According to r2SCAN, In₇N₃Sb₂As₂ (P1) (P = 1 GPa) (remark: doubtful: a label or description may not fit the structure that was computed) has a longest In–neighbour distance in the first coordination sphere of 2.760 Å.